We ran r²SCAN+rVV10 on NiAl(110) in contact with β-YF3-type YF3(111) (remark: this method failed a lab check: a work of adhesion's change between two substrates) and found that its ideal work of separation (W_sep) is 0.59 J/m^2, its work of adhesion W_ad (at most 2γ_metal) is 0.59 J/m^2 and its Young's contact angle is 135 °.